Computed values

[r2SCAN+rVV10] monoclinic GeNb2Te4 (space group P21/c): NN Ge–Nb separation = 2.79 angstrom, NN Ge–Te separation = 2.79 angstrom
[GW (G₀W₀@r2SCAN)] tetragonal Ba2MgSi2O7 (space group P-421m): calculated minimum direct band gap = 7.61 eV, VBM quasiparticle weight Z = 0.79, spectral weight of the quasiparticle peak at the CBM = 0.87, calculated band-gap energy (incl. SOC) = 7.50 eV, calculated min. direct gap (incl. SOC) = 7.59 eV [observed: Ba2MgSi2O7 (phase not stated): band gap 7.44 eV (approximate, host of Eu-doped phosphor, photoluminescence excitation)]
[HSE06 + SOC] Mg3Al14O24 (space group Cm), holes (remark: The holes are so heavy that they may hop rather than move in bands, which the calculation assumes): maximum power factor per unit relaxation time (PF/τ) at 300 K = 3.9 ×10¹⁰ W/(m K² s), maximum power factor per unit relaxation time (PF/τ) at 600 K = 3.4 ×10¹⁰ W/(m K² s), maximum power factor per unit relaxation time (PF/τ) at 900 K = 3.0 ×10¹⁰ W/(m K² s)
[HSE06 + SOC] tetragonal Ba4SrO5 (space group I4/m), positive charge carriers (holes): maximum power factor per unit relaxation time (PF/τ) at 300 K = 20 ×10¹⁰ W/(m K² s), maximum power factor per unit relaxation time (PF/τ) at 600 K = 51 ×10¹⁰ W/(m K² s), maximum power factor per unit relaxation time (PF/τ) at 900 K = 71 ×10¹⁰ W/(m K² s)
[r2SCAN] rhombohedral Ba2AlTaO6 (space group R-3m): modulus of rigidity (G) = 71.3 GPa, modulus of elasticity = 183 GPa, transverse contraction ratio = 0.28, crystallographic density Dx = 7.14 g/cm3, bulk modulus B = 141 GPa, universal elastic anisotropy (AU) = 0.49
[r2SCAN] orthorhombic Zr2Cu2Ga (space group Immm): hyperbolic spectral bandwidth Δ(ħω) = 0.00 eV, average imaginary part of the interband relative permittivity (800–2500 nm) = 40
[r2SCAN+rVV10] monoclinic C12H18Br4 (space group Cc): mean C Bader volume = 8.4 Å3, mean H Bader volume = 6.4 Å3, mean Br Bader volume = 35.6 Å3
[r2SCAN] cubic PdGaSn (space group F-43m): DOS at EF with SOC = 0.32 per eV per atom